Simulation summary

| crystal | symmetry | case | functional | result |
|---|---|---|---|---|
| Co4NiIr5 | Amm2 | double counting: fixed, bands: pbesol, kelvin: 600 | PBEsol+DMFT at 600 K with a fixed double counting | magnetic ions' share of the states at the poorer edge of the gap by DMFT, taken as 0 if there is no gap or a wide band sets it 0.00 % |
| Ti4Ta7Mn | P4/mmm | - | r2SCAN+DMFT at 600 K with a fixed double counting | magnetic ions' share of the states at the poorer edge of the gap by DMFT, taken as 0 if there is no gap or a wide band sets it 0.00 % |
| Mn3Fe2Si3 | P63/mcm | - | PBEsol+DMFT at 600 K with a fixed double counting | magnetic ions' share of the states at the poorer edge of the gap by DMFT, taken as 0 if there is no gap or a wide band sets it 0.00 %; mean lasting moment of the Mn atoms by DMFT 2.40 μB |
| Cr2Zn | P-3m1 | double counting: fixed, kelvin: 600 | PBEsol+DMFT at 600 K with a fixed double counting | magnetic ions' share of the states at the poorer edge of the gap by DMFT, taken as 0 if there is no gap or a wide band sets it 0.00 % |